Calculated properties

We ran rev-vdW-DF2 on ordered PtTiMo$_{0.5}$W$_{0.5}$S$_{6}$ (C2) and found that its D(E) averaged from about 0.4 eV below to about 0.4 eV above E$_{F}$ is 0.498 states/eV per atom, its DOS spin polarization near E$_{F}$ is -0.83 % and its maximum atom-resolved spin moment is 0.811 μB.
When a (0001) slab of RhCu$_{2}$ (P-3m1) (terminated by Cu over Rh) is calculated with r2SCAN, the specific surface energy is 1.85 J m⁻².
We ran r2SCAN on CaPd$_{4}$Zn$_{2}$ (Fmmm) and found that its ρ × λ (worst axis) is 21.0 ×10⁻¹⁶ Ω m².
We ran r2SCAN on Na$_{4}$CmO$_{4}$ (C2/m) and found that its ΔE$_{hull}$ is 22 meV per atom, its atomisation energy per atom is 4.16 eV per atom, its mass density is 4.96 g cm⁻³, its net magnetisation is 0.00 μB per formula unit and its heat of formation with spin-orbit effects included is -2.025 eV per atom.
We ran HSE06 on ordered CuIn$_{0.5}$Al$_{0.5}$Se$_{2}$ (I-42m) and found that its theoretical E$_{g}$ (direct) is 1.18 eV and its theoretical band gap including spin-orbit coupling is 1.15 eV.
When PuCl4 (Cmmm) is calculated with r²SCAN+rVV10, the average Bader volume of Pu is 18.4 Å^3 and the average Bader volume of Cl is 31.0 Å^3.
We ran HSE06 + SOC on electrons in double perovskite Sr$_{2}$InTaO$_{6}$ and found that its S (300 K, doping 1e+18 cm⁻³) is -506 μV/K, its S (300 K, doping 1e+19 cm⁻³) is -314 μV/K, its S (300 K, doping 1e+20 cm⁻³) is -150 μV/K and its S (300 K, doping 1e+21 cm⁻³) is -48 μV/K.
When glassy In$_{0.75}$Sn$_{0.25}$O$_{1.625}$ is calculated with r²SCAN+rVV10 (remark: a learned potential made the glass; this method failed its lab check; its conductivities tend to be low), the Allen-Feldman thermal conductivity at 100 K is 0.443 W/mK, the Allen-Feldman thermal conductivity at 150 K is 0.579 W/mK, the Allen-Feldman thermal conductivity at 200 K is 0.673 W/mK, the Allen-Feldman thermal conductivity at 250 K is 0.738 W/mK, the Allen-Feldman thermal conductivity at 400 K is 0.836 W/mK and the Allen-Feldman thermal conductivity at 500 K is 0.865 W/mK.
We ran SOGGA on Rb$_{2}$CdF$_{2}$I$_{2}$ (I4/mmm) (ε$_{biax}$ = -0.5% in the (001) plane) and found that its lowest ω$_{opt}$(Γ) (< 0 if imaginary) is 36.15 cm⁻¹, its ⟨ε$_{∞}$⟩ is 3.456, its n$_{∞}$ (orientational average) is 1.859 and its linear birefringence (e-ray index minus o-ray index) is 0.150.
We ran r2SCAN on Zr5Fe2Pt (I4/mcm) and found that its G is 15.2 GPa, its Young's modulus of elasticity is 43.7 GPa, its Poisson's ratio is 0.44, its mass density is 8.31 g cm⁻³, its B is 119 GPa and its A$_{U}$ is 3.8.
We ran HSE06 on LaTiNbO$_{6}$ (C2) and found that its theoretical energy gap is 4.92 eV.
When Sb$_{5}$O$_{6}$(PO$_{4}$) (P2$_{1}$2$_{1}$2$_{1}$) is calculated with HSE06, the optical dielectric constant is 4.25, the refraction index is 2.06, the birefringence is 0.103, the below-gap reflectance is 0.120 and the electronic dipole polarizability is 30.5 Å³ per formula unit.
When Sr$_{3}$Rh$_{4}$Cu$_{2}$ (C2/m) is calculated with r2SCAN, the principal component of the electric field gradient at the copper site is 3.87 ×10²¹ V/m², the EFG asymmetry (Cu) is 0.66, the Cu NQCC (absolute value) is 20.6 MHz and the highest ν$_{NQR}$(Cu) is 11.0 MHz.
When Sr2ZnHfS5 (Cmc21) is calculated with r²SCAN + SOC, the intrinsic Seebeck coefficient along the a axis at 900 K is -592 μV/K and the intrinsic b-axis thermopower at 900 K is 636 μV/K.
We ran r²SCAN+rVV10 and r²SCAN on Cu$_{2}$InAlTe$_{4}$ (I-42m) and found that its band center of the strongest IR absorption is 289 cm⁻¹, its intensity of the strongest IR band is 530 km/mol, its total IR intensity is 1149 km/mol and its ω$_{LO}$,max is 339 cm⁻¹.
When Ga2AlB2N5 (R3m) is calculated with vdW-DF-cx, the volume is 9.1 Å^3/atom.